First-principles data

| formula | space group | case | functional | energy of formation [eV per atom] |
|---|---|---|---|---|
| Al$_{7}$Ba$_{2}$Mg$_{12}$ | P$\bar{3}$ | - | DFT-r2SCAN | -0.03 |
| Ag$_{2}$MgSe$_{4}$Si | I$\bar{4}$2m | - | DFT (LDA) | -0.46 |
| NiSi$_{2}$Th$_{2}$ | C2/m | - | DFT-r2SCAN | -0.74 |
| CoNi$_{2}$Pt$_{3}$Si$_{3}$ | Imm2 | - | MACE-MPA-0 (machine-learned potential) | -0.24 |
| corundum-type Mg$_{4}$O$_{9}$Ta$_{2}$ | P$\bar{3}$c1 | P$\bar{3}$c1 site ordering, fraction of unlike pairs = 50% | SevenNet-l3i5 (machine-learned potential) | -2.83 |
| CaScSi$_{2}$ | Amm2 | - | DFT-r2SCAN | -0.63 |
| InSb2Se4Br | C2/m | - | SCAN | -0.44 |
| F$_{4}$O$_{4}$Pd$_{2}$RaSr$_{3}$ | P4mm | - | DFT-r2SCAN | -2.79 |
| AgTe$_{3}$Zn$_{2}$ | Cc | - | r²SCAN+rVV10 | -0.30 |
| NiTe$_{4}$Ti$_{2}$ | C2/m | - | DFT-r2SCAN | -0.65 |
| CSc$_{5}$Se$_{2}$ | Pbam | - | DFT-r2SCAN | -1.10 |
| Ag$_{2}$HfRb$_{2}$Te$_{4}$ | C222 | - | r²SCAN+rVV10 | -0.86 |